DFT results

formula  symmetry  case  functional  lattice thermal conductivity [W/(m K)]  isotopically pure lattice thermal conductivity [W/(m K)]  lattice thermal conductivity in 100 nm grains [W/(m K)]  lattice thermal diffusivity [mm²/s]  isochoric heat capacity [MJ/(m³ K)]  heat capacity weighted anharmonic linewidth percent of frequency
La2FeSbO7  Imma, No. 74  at T = 600 K  r²SCAN+U  1.7  1.7  1.6  0.59  2.89  7.8